First-principles data

| compound | space group | case | method | result |
|---|---|---|---|---|
| MgPtNiAl | No. 216 | - | HISS | calculated band gap 0.0 eV |
| V2Pd6Au | C2/m | - | r²SCAN | states at the Fermi level per eV per atom of its element (V 3d) 1.47; states at the Fermi level per eV per atom of its element (Pd 4d) 0.35; states at the Fermi level per eV per atom of its element (Au 5d) 0.11 |
| Sr2AlNbO6 | Fm-3m | +1% biaxial strain in the (111) plane | HSE06+BSE | binding energy of the lowest direct exciton 0.710 eV; refractive index at 589 nm with excitons 2.188 |
| Ca3Ga2As4 | No. 15 | - | GGA-PBEsol | transverse speed of sound in a polycrystal 2.595 km/s; elastic Debye temperature 299.1 K |
| tetragonal IrO2(110) on a cubic HfN(100) substrate | - | - | r²SCAN+rVV10 | work of separation 4.53 J/m²; shortest distance across 2.10 Å; contact potential 3.90 eV |
| UFeAl | No. 38 | - | r²SCAN | mean Bader charge (U) 0.85 e; mean Bader charge (Fe) -1.59 e; mean Bader charge (Al) 0.74 e |
| Mg3Hg2Se5 | R3m | - | r²SCAN | volume 28 Å³/atom |
| C2HCl5 | No. 62 | - | rVV10 | mean electron mass 2.02 m_e |
| CoAlSi | No. 41 | (101) surface, no spin | r²SCAN | surface energy 1.8 J/m2 |
| CsAgBr2 | No. 129 | - | r²SCAN+rVV10 | rms displacement along one axis at 0 K (Cs) 0.054 Å; rms displacement along one axis at 0 K (Ag) 0.054 Å; rms displacement along one axis at 0 K (Br) 0.060 Å |
| SiSe2 | I-42d | at 300 K | r²SCAN+rVV10 | frequency below which heat is carried in 100 nm grains (50%) 62 cm-1; frequency below which heat is carried in 100 nm grains (90%) 158 cm-1 |
| NaVTe2 | C2/m | - | r²SCAN+rVV10 | states at the Fermi level per eV per atom of its element (V 3d) 0.46; states at the Fermi level per eV per atom of its element (Te 5s) 0.001; states at the Fermi level per eV per atom of its element (Te 5p) 0.26 |
| LaMg10Ag2 | No. 69 | - | r²SCAN | resistivity times mean free path along worst axis 20.1 ×10⁻¹⁶ Ω m² |
| Na4Np3TaN8 | No. 166 | - | r²SCAN | plasma frequency 1.24 eV; rms Fermi velocity 2.56 ×10⁵ m/s; resistivity times mean free path 88.3 ×10⁻¹⁶ Ω m²; lowest plasma frequency 0.19 eV; highest plasma frequency 1.52 eV; resistivity times mean free path along best axis 59.5 ×10⁻¹⁶ Ω m² |
| EuGa2Se2S2 | Cccm | - | HSE06 | calculated band gap 2.1 eV |
| Ra2InSbO6 | No. 225 | - | r²SCAN | field gradient Vzz (Ra) 0.00 ×10²¹ V/m²; field gradient Vzz (In) 0.00 ×10²¹ V/m²; field gradient Vzz (Sb) 0.00 ×10²¹ V/m²; field gradient Vzz (O) 12.0 ×10²¹ V/m²; field gradient's asymmetry (O) 0.00; quadrupole coupling size (O) 7.42 MHz |